DFT results

1. Cu2SiS2Te (space group Imm2): DFT-r2SCAN calculated density 4.772 g/cm³, mean nearest-neighbour (NN) spacing 2.257 Å, mean Si–neighbor distance (2 nearest neighbors) 2.128 Å
2. LiTiSi2O6 (space group C2/c): r2SCAN+U (remark: has imaginary modes) phonon ω_min (imaginary modes negative) -79 cm^-1, ω_max 1168 cm^-1, highest zone-centre LO frequency 1168 cm^-1